Task: estimate the WC result for Sb_Se in Ag2HgSiS2Se2 (C2, No. 5) (1 in 8) (remark: doubtful).
Answer: total spin magnetic moment of the cell 0.324 μ_B and largest atomic spin magnetic moment 0.118 μ_B

Q: What does r²SCAN with HSE06 band edges give for the interface between Ta3Ni and a-ZrO2 (remark: a learned potential made the glass; doubtful)?
A: The hole injection barrier is 3.998 eV.

Task: estimate the PBEsol result for wurtzite gallium nitride (P63mc, No. 186).
Answer: lowest Γ-point phonon frequency excluding acoustic modes (imaginary reported as negative) 136.1 cm-1, ⟨ε_∞⟩ 5.859 and isotropically averaged refractive index n(λ → ∞) 2.421
As measured, it has an electronic permittivity of 5.35 (wurtzite, high-frequency) and a refractive index of 2.29 (300 K, infrared).

Q: What does r²SCAN+rVV10 give for a (001)-oriented surface of Ca3Al2P4 (C2/c, No. 15)?
A: The surface energy γ is 0.9 J/m^2.